Computed values

Calculations on CaCrNpO₆ (space group P-31c) with r²SCAN+U yield a formation energy of -2.71 eV per atom.

Calculations on a statistically disordered mixed crystal of Zr₃Nb₃Ni₁₆Ge₇ (space group Fm-3m) with r2SCAN yield a formation energy of -0.49 eV per atom.